DFT results

Q: What does r²SCAN give for Bi1 Ca1 O6 Pu1 [P-31c, no. 163]?
A: The energy above the hull (EAH) is 83 meV/atom, the crystal binding energy relative to isolated atoms is 5.01 eV atom⁻¹, the theoretical density is 7.15 g/cm^3 and the formation energy per atom including spin-orbit coupling is -2.286 eV atom⁻¹.

Task: estimate the r²SCAN+rVV10 result for ordered Na0.5Li0.5SnI3 [R3, no. 146].
Answer: energy above the hull (EAH) 29 meV/atom, crystal binding energy relative to isolated atoms 2.69 eV atom⁻¹, theoretical density 4.57 g/cm^3 and formation energy per atom including spin-orbit coupling -0.834 eV atom⁻¹

Q: What does r²SCAN+rVV10 give for As1 Na2 Rb1 S4 [I-42m, no. 121]?
A: The energy above the hull (EAH) is 8 meV/atom, the crystal binding energy relative to isolated atoms is 3.28 eV atom⁻¹ and the theoretical density is 2.64 g/cm^3.

Q: What does r²SCAN+rVV10 give for As1 H1 S2 [Pna21, no. 33]?
A: The energy above the hull (EAH) is 1 meV/atom, the crystal binding energy relative to isolated atoms is 3.06 eV atom⁻¹ and the theoretical density is 2.97 g/cm^3.

In experiments on RuP2 (Pnnm), the density is 6.261 g/cm³ (x-ray).
Q: What does r²SCAN give for marcasite-type ruthenium diphosphide [Pnnm, no. 58]?
A: The energy above the hull (EAH) is 0.0 meV/atom, the crystal binding energy relative to isolated atoms is 5.05 eV atom⁻¹ and the theoretical density is 6.19 g/cm^3.

Task: estimate the r²SCAN+rVV10 result for Mg2AuInSe4 [I-42m].
Answer: energy above the hull (EAH) 84 meV/atom, crystal binding energy relative to isolated atoms 3.49 eV atom⁻¹, theoretical density 5.29 g/cm^3 and formation energy per atom including spin-orbit coupling -0.874 eV atom⁻¹

Task: estimate the r²SCAN result for Au1 Gd1 O1 S1 [P2221, no. 17].
Answer: energy above the hull (EAH) 84 meV/atom, crystal binding energy relative to isolated atoms 5.41 eV atom⁻¹, theoretical density 7.64 g/cm^3 and formation energy per atom including spin-orbit coupling -2.088 eV atom⁻¹

Q: What does r²SCAN give for La1 Na3 Pu2 S6 [C2/m, no. 12]?
A: The energy above the hull (EAH) is 1 meV/atom, the crystal binding energy relative to isolated atoms is 4.62 eV atom⁻¹, the theoretical density is 5.03 g/cm^3 and the formation energy per atom including spin-orbit coupling is -1.989 eV atom⁻¹.